Calculations on Nb3W2Mo (Imma) with DFT (r2SCAN) yield a unit cell volume (Z = 4) of 402.2 Å³.

Calculations on Ba2MgPd (R3m) with SCAN yield a cell volume V (hexagonal axes) of 487.2 Å³, a number of atoms in the cell of 12 and a volume per atom of 40.60 Å³.

With SCAN, we obtain for monoclinic MgSiN<sub>2</sub> (Cm, no. 8) a unit cell volume (16 atoms) of 169.0 Å³.

Calculations on monoclinic PrBr<sub>2</sub>Cl (P2<sub>1</sub>/m, no. 11) with r2SCAN+rVV10 yield a unit cell volume (8 atoms) of 228.2 Å³.

With DFT-PBE, we obtain for tetragonal TiNbO<sub>4</sub> (I-4m2, no. 119) a unit cell volume of 150.8 Å³, a number of formula units Z of 2 and a volume per atom of 12.57 Å³.

With SevenNet-l3i5 (machine-learned potential), we obtain for hcp Pd a unit cell volume (2 atoms) of 31.01 Å³.

Calculations on trigonal Ga<sub>2</sub>SnSe<sub>3</sub> (P3m1, no. 156) with r2SCAN+rVV10 yield a cell volume (6 atoms) of 162.0 Å³.

With DFT (r2SCAN), we obtain for pseudowollastonite-type SrGeO<sub>3</sub> a volume of the conventional unit cell of 958.8 Å³ and a number of atoms in the cell of 60.

Calculations on AgCuAl2Te4 (I-4) with SG4 yield a volume of the unit cell of 451.2 Å³ and a number of formula units Z of 2.

With rev-vdW-DF2, we obtain for YNbSi (P4/nmm) a unit cell volume (Z = 2) of 123.3 Å³.

Calculations on RbNiWCl6 (P3m1) with r2SCAN+U+rVV10 yield a volume of the unit cell of 253.5 Å³ and a number of atoms in the cell of 9.

With DFT (r2SCAN), we obtain for Pd4B (Fdd2) a conventional cell volume of 546.8 Å³ and a number of formula units Z of 8.

Calculations on orthorhombic MgZnVO<sub>4</sub> (Imma, no. 74) with MACE-MPA-0 (machine-learned potential) yield a cell volume V of 307.0 Å³ and a number of atoms in the cell of 28.

Calculations on rhombohedral Ru<sub>4</sub>GeSi<sub>3</sub> (R3, no. 146) with optB88-vdW yield a unit cell volume (hexagonal axes) of 331.9 Å³ and a number of atoms in the cell of 24.

Calculations on orthorhombic Na<sub>2</sub>ZnF<sub>5</sub> (Immm, no. 71) with DFT (r2SCAN) yield a unit cell volume of 207.4 Å³, a number of atoms in the cell of 16 and a volume per atom of 12.96 Å³.

With DFT (r2SCAN), we obtain for rhombohedral AgCuBr<sub>6</sub> (R-3, no. 148) a volume of the conventional unit cell (hexagonal axes, Z = 3) of 647.9 Å³.

With DFT (r2SCAN), we obtain for orthorhombic Li<sub>5</sub>AlO<sub>4</sub> (Pmmn, no. 59) a unit cell volume (Z = 2) of 184.0 Å³.

Calculations on YGaAl2N4 (P3m1) with MACE-MPA-0 (machine-learned potential) yield a cell volume V of 101.5 Å³ and a number of atoms in the cell of 8.

With r2SCAN+D4, we obtain for AlTe3 (P-3m1) a volume of the unit cell (8 atoms) of 261.5 Å³.

With HSEsol, we obtain for Ag2CdSnTe2Se2 (Fmm2) a unit cell volume (32 atoms) of 953.3 Å³ and a volume per atom of 29.79 Å³.

Calculations on orthorhombic Y<sub>4</sub>Bi<sub>3</sub>Sb (Cmmm, no. 65) with DFT (LDA) yield a volume of the unit cell (Z = 2) of 467.7 Å³.

With DFT (r2SCAN), we obtain for rhombohedral PbHgO<sub>3</sub> (R-3c, no. 167) a cell volume V (hexagonal axes) of 422.4 Å³ and a number of atoms in the cell of 30.

With r2SCAN+rVV10, we obtain for Cu2S (R-3m) a volume of the conventional unit cell (hexagonal axes) of 261.5 Å³ and a number of atoms in the cell of 18.

Calculations on orthorhombic BaPbSn<sub>2</sub>O<sub>6</sub> (Amm2, no. 38) with MACE-MPA-0 (machine-learned potential) yield a volume of the conventional unit cell (Z = 2) of 289.9 Å³.

Calculations on AuBe5-type UNi<sub>5</sub> with MACE-MPA-0 (machine-learned potential) yield a volume of the conventional unit cell of 312.3 Å³ and a number of formula units Z of 4.

With WC, we obtain for tetragonal PdF<sub>2</sub> a volume of the unit cell of 80.31 Å³, a number of formula units Z of 2 and a volume per atom of 13.39 Å³.

With DFT (r2SCAN), we obtain for monoclinic Ba<sub>2</sub>LaNbO<sub>6</sub> (C2/m, no. 12) a volume of the conventional unit cell of 323.8 Å³ and a number of formula units Z of 2.

With DFT (r2SCAN), we obtain for rhombohedral Bi<sub>3</sub>CmO<sub>6</sub> (R3, no. 146) a unit-cell volume (hexagonal axes) of 486.6 Å³ and a number of atoms in the cell of 30.

With MACE-MPA-0 (machine-learned potential), we obtain for trigonal TiCr<sub>2</sub>Mo<sub>3</sub>N<sub>6</sub> (P-31m, no. 162) a unit-cell volume (12 atoms) of 113.4 Å³ and a volume per atom of 9.447 Å³.

With DFT (r2SCAN), we obtain for Y2CuSe4 (P21/m) a conventional cell volume of 314.7 Å³, a number of atoms in the cell of 14 and a volume per atom of 22.48 Å³.

With rigid-ion Morse (force field), we obtain for CaAl2TiO6 (P4/mmm) a cell volume (Z = 1) of 99.94 Å³ and a volume per atom of 9.994 Å³.

With DFT-PBE, we obtain for CsCl-type PdIn a unit cell volume (Z = 1) of 35.99 Å³ and a volume per atom of 17.99 Å³.